DFT results

[N12] ZnAg2SiS2Te2 in Fmm2, #42: cell volume (32 atoms) = 788.6 Å³
[r2SCAN] CuPtFeCrW4 in P21/m, #11: cell volume = 471.7 Å³, number of formula units Z = 4, volume per atom = 14.74 Å³
[PBEsol] TiZr2HfO8 in Pm, #6: cell volume = 236.6 Å³, number of formula units Z = 1, volume per atom = 19.72 Å³
[PBEsol] MgCdGe2BiAs3 in P1, #1: cell volume (8 atoms) = 213.6 Å³
[rVV10] Ga2TeSe4 in C2/m: cell volume (Z = 2) = 380.5 Å³, volume per atom = 27.18 Å³
[r2SCAN] Be2TeSe in P-4m2, #115: cell volume = 79.48 Å³, number of formula units Z = 1
[PET-OMat-S (machine-learned potential)] La2AgAuGa4 in Amm2: cell volume = 345.6 Å³, number of formula units Z = 2, volume per atom = 21.60 Å³
[r2SCAN] ScPdLaSe3 in P21/m, #11: cell volume (Z = 2) = 272.4 Å³
[GFN1-xTB (tight binding)] PtW3S8 in P-6m2, #187: cell volume (Z = 1) = 202.6 Å³
[r2SCAN] AlAgPd4 in C2/m, #12: cell volume (12 atoms) = 181.0 Å³
[HSEsol] GaTa4C2P in P-6m2, #187: cell volume (Z = 1) = 108.4 Å³
[r2SCAN] Al5Zn4Ag2 in Pbam, #55: cell volume (Z = 2) = 354.9 Å³
[r2SCAN] SnCuSr in P63/mmc, #194: cell volume (6 atoms) = 163.5 Å³
[r2SCAN] Al3AgPr in I4mm, #107 (remark: doubtful: the cell isn't fully relaxed): cell volume = 205.0 Å³, number of formula units Z = 2
[r2SCAN] CdCu2GeSe2S2 in C2, #5: cell volume = 341.9 Å³, number of formula units Z = 2, volume per atom = 21.37 Å³
[PET-OMat-S (machine-learned potential)] Pd4WV in P4/mmm, #123: cell volume (Z = 1) = 89.91 Å³
[r2SCANh] Mg16TcAs7N24 in P1: cell volume (Z = 1) = 577.4 Å³
[PET-OMAD-S (machine-learned potential)] Ti4Hf3N7 in R-3m, #166: cell volume (hexagonal axes, 42 atoms) = 428.1 Å³
[r2SCAN+SOC] Al5Cu3 in P2/m, #10: cell volume (8 atoms) = 111.9 Å³, volume per atom = 13.99 Å³
[PBE+U] zircon-type VGdO4: cell volume = 343.2 Å³, number of atoms in the cell = 24
[LDA] R8 Si: cell volume (hexagonal axes) = 418.2 Å³, number of atoms in the cell = 24
[Stillinger-Weber (force field)] Cd2HgSeTe2 in Imm2, #44: cell volume = 382.0 Å³, number of formula units Z = 2
[r2SCAN] A15 GaNb3: cell volume = 137.7 Å³, number of atoms in the cell = 8
[r2SCAN] Sc4ZnSe3 in Cmmm, #65: cell volume = 327.0 Å³, number of atoms in the cell = 16, volume per atom = 20.44 Å³